DFT (r2SCAN) gives Gd3OSF5 [Pm] a mean Bader basin volume (Gd) of 14.0 Å³, a mean Bader basin volume (O) of 12.3 Å³, a mean Bader basin volume (S) of 24.6 Å³ and a mean Bader basin volume (F) of 12.8 Å³.
DFT (r2SCAN) gives Y3PS6 [Cmc21] a mean Bader basin volume (Y) of 14.9 Å³, a mean Bader basin volume (P) of 18.6 Å³ and a mean Bader basin volume (S) of 29.1 Å³.
r²SCAN+rVV10 predicts that Ba2MnScSe5 (barium manganese scandium selenide) [Cmc21] has a mean Bader basin volume (Ba) of 26.3 Å³, a mean Bader basin volume (Mn) of 13.6 Å³, a mean Bader basin volume (Sc) of 11.2 Å³ and a mean Bader basin volume (Se) of 34.5 Å³.
DFT (r2SCAN) predicts that Sr6AgIn5 intermetallic [Cmmm] has a mean Bader basin volume (Sr) of 21.9 Å³, a mean Bader basin volume (Ag) of 39.6 Å³ and a mean Bader basin volume (In) of 44.6 Å³.
DFT (r2SCAN) gives Sc5NiGa4 intermetallic [P4/mmm] a mean Bader basin volume (Sc) of 11.9 Å³, a mean Bader basin volume (Ni) of 21.7 Å³ and a mean Bader basin volume (Ga) of 24.8 Å³.
DFT (r2SCAN) predicts that La3Cu2Al3 [Cmcm] has a mean Bader basin volume (La) of 25.0 Å³, a mean Bader basin volume (Cu) of 22.7 Å³ and a mean Bader basin volume (Al) of 21.3 Å³.
r²SCAN+rVV10 predicts that CsRbSrI4 (cesium rubidium strontium iodide) [I4mm] has a mean Bader basin volume (Cs) of 44.3 Å³, a mean Bader basin volume (Rb) of 34.3 Å³, a mean Bader basin volume (Sr) of 19.1 Å³ and a mean Bader basin volume (I) of 60.8 Å³.
DFT (r2SCAN) gives ZrRu2IrB (zirconium ruthenium iridium boride) [P4/mmm] a mean Bader basin volume (Zr) of 12.4 Å³, a mean Bader basin volume (Ru) of 16.2 Å³, a mean Bader basin volume (Ir) of 18.7 Å³ and a mean Bader basin volume (B) of 6.0 Å³.
DFT (r2SCAN) predicts that CuInSn intermetallic [F-43m] has a mean Bader basin volume (Cu) of 16.1 Å³, a mean Bader basin volume (In) of 22.2 Å³ and a mean Bader basin volume (Sn) of 25.7 Å³.
r²SCAN+rVV10 predicts that BaSrMgPd [R3m] has a mean Bader basin volume (Ba) of 43.9 Å³, a mean Bader basin volume (Sr) of 41.8 Å³, a mean Bader basin volume (Mg) of 16.1 Å³ and a mean Bader basin volume (Pd) of 49.7 Å³.
DFT (r2SCAN) predicts that HfZrGe (hafnium zirconium germanide) [P-62m] has a mean Bader basin volume (Hf) of 17.8 Å³, a mean Bader basin volume (Zr) of 17.2 Å³ and a mean Bader basin volume (Ge) of 24.5 Å³.
r²SCAN+rVV10 gives InGaHfCl6 (indium gallium hafnium chloride) [P312] a mean Bader basin volume (In) of 32.0 Å³, a mean Bader basin volume (Ga) of 23.2 Å³, a mean Bader basin volume (Hf) of 11.6 Å³ and a mean Bader basin volume (Cl) of 33.0 Å³.
r²SCAN+rVV10 gives Sr3Rh2Bi4 [C2/m] a mean Bader basin volume (Sr) of 20.6 Å³, a mean Bader basin volume (Rh) of 23.1 Å³ and a mean Bader basin volume (Bi) of 37.6 Å³.
r²SCAN+U gives YMn7O12 (yttrium manganese oxide) [Im-3] a mean Bader basin volume (Y) of 12.3 Å³, a mean Bader basin volume (Mn) of 8.1 Å³ and a mean Bader basin volume (O) of 11.3 Å³.
DFT (r2SCAN) gives Ba2PdAl2 intermetallic [R-3m] a mean Bader basin volume (Ba) of 47.3 Å³, a mean Bader basin volume (Pd) of 35.5 Å³ and a mean Bader basin volume (Al) of 18.2 Å³.
DFT (r2SCAN) predicts that Ca2Ni4ZnP3 (calcium nickel zinc phosphide) [P-4m2] has a mean Bader basin volume (Ca) of 12.2 Å³, a mean Bader basin volume (Ni) of 13.1 Å³, a mean Bader basin volume (Zn) of 13.2 Å³ and a mean Bader basin volume (P) of 18.3 Å³.
r²SCAN+U gives FeTiIrO6 (iron titanium iridium oxide) [P-31c] a mean Bader basin volume (Fe) of 7.7 Å³, a mean Bader basin volume (Ti) of 6.7 Å³, a mean Bader basin volume (Ir) of 11.2 Å³ and a mean Bader basin volume (O) of 11.4 Å³.
DFT (r2SCAN) gives SrPtO3 (strontium platinum oxide) [P63mc] a mean Bader basin volume (Sr) of 18.1 Å³, a mean Bader basin volume (Pt) of 13.2 Å³ and a mean Bader basin volume (O) of 13.8 Å³.
DFT (r2SCAN) gives Mg2GaAl3 [R-3m] a mean Bader basin volume (Mg) of 7.1 Å³, a mean Bader basin volume (Ga) of 28.3 Å³ and a mean Bader basin volume (Al) of 22.3 Å³.
r²SCAN+U+rVV10 gives RbMgNiCl6 (rubidium magnesium nickel chloride) [C2] a mean Bader basin volume (Rb) of 28.4 Å³, a mean Bader basin volume (Mg) of 5.4 Å³, a mean Bader basin volume (Ni) of 9.3 Å³ and a mean Bader basin volume (Cl) of 30.3 Å³.
DFT (r2SCAN) gives neodymium oxytungstate [C2/c] a mean Bader basin volume (Nd) of 16.2 Å³, a mean Bader basin volume (W) of 9.7 Å³ and a mean Bader basin volume (O) of 14.0 Å³.
DFT (r2SCAN) gives La4Ir8P7 [P21/m] a mean Bader basin volume (La) of 19.4 Å³, a mean Bader basin volume (Ir) of 19.3 Å³ and a mean Bader basin volume (P) of 15.2 Å³.
r²SCAN+rVV10 predicts that LaSbS [P4/nmm] has a mean Bader basin volume (La) of 21.4 Å³, a mean Bader basin volume (Sb) of 29.3 Å³ and a mean Bader basin volume (S) of 28.2 Å³.
DFT (r2SCAN) predicts that B2 MgYb has a mean Bader basin volume (Yb) of 24.6 Å³ and a mean Bader basin volume (Mg) of 32.8 Å³.